Calculated properties

formula, space group, theory, result
Sn2Sr6NS, "Fm-3m, no. 225", r2SCAN+rVV10, EFG tensor eigenvalue Vzz for Sr -14.5 ×10²¹ V/m²; asymmetry parameter η of the Sr EFG tensor 0.00; absolute value of eQV_zz/h at the strontium nucleus 107 MHz; Sr NQR frequency ν_NQR (highest line) 17.9 MHz; EFG tensor eigenvalue Vzz for Sn 0.00 ×10²¹ V/m²; EFG tensor eigenvalue Vzz for N 0.00 ×10²¹ V/m²
Ni6Al2B, Fm-3m, r2SCAN, EFG tensor eigenvalue Vzz for Ni -0.50 ×10²¹ V/m²; asymmetry parameter η of the Ni EFG tensor 0.00; absolute value of eQV_zz/h at the nickel nucleus 1.95 MHz; Ni NQR frequency ν_NQR (highest line) 0.976 MHz; EFG tensor eigenvalue Vzz for Al 0.00 ×10²¹ V/m²; EFG tensor eigenvalue Vzz for B 0.00 ×10²¹ V/m²
CoY4Ge8, "Pmm2, no. 25", r2SCAN, EFG tensor eigenvalue Vzz for Co 1.52 ×10²¹ V/m²; asymmetry parameter η of the Co EFG tensor 0.17; absolute value of eQV_zz/h at the cobalt nucleus 15.4 MHz; Co NQR frequency ν_NQR (highest line) 3.30 MHz
Y6RuSb2, P-62m, r2SCAN+rVV10, EFG tensor eigenvalue Vzz for Ru 7.04 ×10²¹ V/m²; absolute value of eQV_zz/h at the ruthenium nucleus 78.3 MHz; Ru NQR frequency ν_NQR (highest line) 23.5 MHz
PuUK2O6, "Fm-3m, no. 225", r2SCAN+U, EFG tensor eigenvalue Vzz for K 0.062 ×10²¹ V/m²; asymmetry parameter η of the K EFG tensor 0.00; absolute value of eQV_zz/h at the potassium nucleus 0.091 MHz; K NQR frequency ν_NQR (highest line) 0.045 MHz; EFG tensor eigenvalue Vzz for O 2.19 ×10²¹ V/m²; asymmetry parameter η of the O EFG tensor 0.17
Zn3Co2La, "Pmma, no. 51", r2SCAN, EFG tensor eigenvalue Vzz for La 12.8 ×10²¹ V/m²; asymmetry parameter η of the La EFG tensor 0.13; absolute value of eQV_zz/h at the lanthanum nucleus 63.6 MHz; La NQR frequency ν_NQR (highest line) 13.6 MHz; EFG tensor eigenvalue Vzz for Co -3.36 ×10²¹ V/m²; asymmetry parameter η of the Co EFG tensor 0.33
La8As3SeS4, "R-3m, no. 166", r2SCAN+rVV10, EFG tensor eigenvalue Vzz for As -0.93 ×10²¹ V/m²; asymmetry parameter η of the As EFG tensor 0.46; absolute value of eQV_zz/h at the arsenic nucleus 7.00 MHz; As NQR frequency ν_NQR (highest line) 3.63 MHz; EFG tensor eigenvalue Vzz for Se 1.54 ×10²¹ V/m²; asymmetry parameter η of the Se EFG tensor 0.00
Ni3Bi2Te2, C2/m, r2SCAN+rVV10, EFG tensor eigenvalue Vzz for Te -10.2 ×10²¹ V/m²; asymmetry parameter η of the Te EFG tensor 0.37
PuAu2Zn, R-3m, r2SCAN, EFG tensor eigenvalue Vzz for Zn -4.06 ×10²¹ V/m²; asymmetry parameter η of the Zn EFG tensor 0.00; absolute value of eQV_zz/h at the zinc nucleus 12.0 MHz; Zn NQR frequency ν_NQR (highest line) 3.59 MHz
Sr2In3, Cmce, r2SCAN, EFG tensor eigenvalue Vzz for Sr -1.34 ×10²¹ V/m²; asymmetry parameter η of the Sr EFG tensor 0.13; absolute value of eQV_zz/h at the strontium nucleus 9.85 MHz; Sr NQR frequency ν_NQR (highest line) 1.64 MHz
CoPO4, I-4, r2SCAN+U, EFG tensor eigenvalue Vzz for Co 18.2 ×10²¹ V/m²; asymmetry parameter η of the Co EFG tensor 0.00; absolute value of eQV_zz/h at the cobalt nucleus 184 MHz; Co NQR frequency ν_NQR (highest line) 39.5 MHz; EFG tensor eigenvalue Vzz for P -0.31 ×10²¹ V/m²; asymmetry parameter η of the P EFG tensor 0.00
RuErCa2O6, "P21/c, no. 14", r2SCAN, EFG tensor eigenvalue Vzz for Ca -2.52 ×10²¹ V/m²; asymmetry parameter η of the Ca EFG tensor 0.48; absolute value of eQV_zz/h at the calcium nucleus 2.49 MHz; Ca NQR frequency ν_NQR (highest line) 0.520 MHz; EFG tensor eigenvalue Vzz for Ru -1.24 ×10²¹ V/m²; asymmetry parameter η of the Ru EFG tensor 0.80
In2Ag2SrBa, "P-3m1, no. 164", r2SCAN, EFG tensor eigenvalue Vzz for In 13.5 ×10²¹ V/m²; asymmetry parameter η of the In EFG tensor 0.00; absolute value of eQV_zz/h at the indium nucleus 252 MHz; In NQR frequency ν_NQR (highest line) 42.1 MHz
Ba2Pt4InGe3, P-4m2, r2SCAN, EFG tensor eigenvalue Vzz for Ba 2.60 ×10²¹ V/m²; asymmetry parameter η of the Ba EFG tensor 0.86; absolute value of eQV_zz/h at the barium nucleus 14.9 MHz; Ba NQR frequency ν_NQR (highest line) 8.28 MHz; asymmetry parameter η of the In EFG tensor 0.00
Pt3Te2, C2/c, r2SCAN, EFG tensor eigenvalue Vzz for Te 7.02 ×10²¹ V/m²; asymmetry parameter η of the Te EFG tensor 0.78
C2H8NBr, "P21/m, no. 11", r2SCAN+rVV10, EFG tensor eigenvalue Vzz for N 1.58 ×10²¹ V/m²; asymmetry parameter η of the N EFG tensor 0.13; absolute value of eQV_zz/h at the nitrogen nucleus 0.782 MHz; N NQR frequency ν_NQR (highest line) 0.612 MHz; EFG tensor eigenvalue Vzz for Br -6.01 ×10²¹ V/m²; asymmetry parameter η of the Br EFG tensor 0.50
CrZnLa2O6, "P-1, no. 2", r2SCAN+U, EFG tensor eigenvalue Vzz for La -10.1 ×10²¹ V/m²; asymmetry parameter η of the La EFG tensor 0.60; absolute value of eQV_zz/h at the lanthanum nucleus 50.3 MHz; La NQR frequency ν_NQR (highest line) 10.4 MHz; EFG tensor eigenvalue Vzz for Zn -1.28 ×10²¹ V/m²; asymmetry parameter η of the Zn EFG tensor 0.48
VAgOF4, "P21/c, no. 14", r2SCAN, EFG tensor eigenvalue Vzz for Ag -3.73 ×10²¹ V/m²; asymmetry parameter η of the Ag EFG tensor 0.43; EFG tensor eigenvalue Vzz for V -1.71 ×10²¹ V/m²; asymmetry parameter η of the V EFG tensor 0.39; absolute value of eQV_zz/h at the vanadium nucleus 2.15 MHz; V NQR frequency ν_NQR (highest line) 0.453 MHz
Ga2Pd13, "P-1, no. 2", r2SCAN, EFG tensor eigenvalue Vzz for Ga -3.04 ×10²¹ V/m²; asymmetry parameter η of the Ga EFG tensor 0.14; absolute value of eQV_zz/h at the gallium nucleus 12.6 MHz; Ga NQR frequency ν_NQR (highest line) 6.31 MHz
LaAuGa2, Cmcm, r2SCAN, EFG tensor eigenvalue Vzz for La 4.11 ×10²¹ V/m²; absolute value of eQV_zz/h at the lanthanum nucleus 20.5 MHz; La NQR frequency ν_NQR (highest line) 4.39 MHz; EFG tensor eigenvalue Vzz for Ga -1.36 ×10²¹ V/m²; asymmetry parameter η of the Ga EFG tensor 0.13
TiZrSc2N4, "P2/m, no. 10", r2SCAN, EFG tensor eigenvalue Vzz for Zr 0.40 ×10²¹ V/m²; asymmetry parameter η of the Zr EFG tensor 0.97; absolute value of eQV_zz/h at the zirconium nucleus 1.72 MHz; Zr NQR frequency ν_NQR (highest line) 0.457 MHz; EFG tensor eigenvalue Vzz for Ti -0.61 ×10²¹ V/m²; asymmetry parameter η of the Ti EFG tensor 0.63
CdAu2O4, I41/a, r2SCAN, EFG tensor eigenvalue Vzz for Cd 6.06 ×10²¹ V/m²; asymmetry parameter η of the Cd EFG tensor 0.00; EFG tensor eigenvalue Vzz for O -12.7 ×10²¹ V/m²; asymmetry parameter η of the O EFG tensor 0.52; absolute value of eQV_zz/h at the oxygen nucleus 7.89 MHz; O NQR frequency ν_NQR (highest line) 2.26 MHz
pentacopper silicide, "P-62m, no. 189", r2SCAN, EFG tensor eigenvalue Vzz for Si -0.71 ×10²¹ V/m²; asymmetry parameter η of the Si EFG tensor 0.00
PaON, "Pnma, no. 62", r2SCAN, EFG tensor eigenvalue Vzz for N -0.27 ×10²¹ V/m²; asymmetry parameter η of the N EFG tensor 0.56; absolute value of eQV_zz/h at the nitrogen nucleus 0.135 MHz; N NQR frequency ν_NQR (highest line) 0.120 MHz